First-principles data

[DFT-r2SCAN] hexagonal Y3CuSiS7 (space group P6_3): centroid of the Y-projected phonon DOS = 135 cm⁻¹, centroid of the Cu-projected phonon DOS = 149 cm⁻¹, centroid of the Si-projected phonon DOS = 398 cm⁻¹, centroid of the S-projected phonon DOS = 255 cm⁻¹
[MACE-MPA-0 (machine-learned potential)] Sc8TeS3 (space group I4mm): heat of formation = -1.03 eV atom⁻¹
[DFT-r2SCAN] orthorhombic CrMnFe14 (space group Cmmm): electronic density of states at the Fermi level N(EF) = 0.68 per eV per atom
[r²SCAN with HSE06 band edges] pyrope (Mg3Al2Si3O12), beryllium substitutional on aluminum (Be(Al)) (remark: further charges may be stable): N_unpaired (q = 0) = 1, N_unpaired (q = -1) = 0.00
[HISS] tetragonal CoZr4N5 (space group I4/m), spin polarization neglected (remark: doubtful: it includes the strain energy of another functional's geometry): relative energy (reference: run with ferromagnetic initial moments) = 2395 meV per Co atom
[r²SCAN+rVV10] trigonal RbPbLaCl6 (space group P-31c): electron occupation of the 4f subshell per lanthanum atom = 0.2, centre of gravity of the occupied La 4f states with respect to the top of the valence band = -1.08 eV, electron occupation of the 3p subshell per chlorine atom = 5.5, centre of gravity of the occupied Cl 3p states with respect to the top of the valence band = -1.40 eV
[DFT-r2SCAN] orthorhombic Ba2Y3Si2O8F5 (space group Pba2), (100)-oriented surface, terminated by F over O, from the bulk band edges: surface IP = 6.74 eV
[DFT-r2SCAN] monoclinic BaPbCdO2Cl2 (space group Cm): minimum optical phonon frequency ω_min at the Γ point (imaginary modes negative) = 58.08 cm⁻¹, average electronic part of the relative permittivity = 3.865, directionally averaged long-wavelength refractive index = 1.966